Calculated properties

formula, space group, method, result
Mg3VO4 (magnesium vanadium oxide), Cmmm, r2SCAN+U, shear modulus 127 GPa; Young's modulus 306 GPa; Poisson ratio 0.20; density 4.10 g/cm³; hydrostatic bulk modulus 172 GPa; universal anisotropy index 0.01
Ru9Al7 intermetallic, Pm-3m, PBEsol, shear modulus 114 GPa; Young's modulus 293 GPa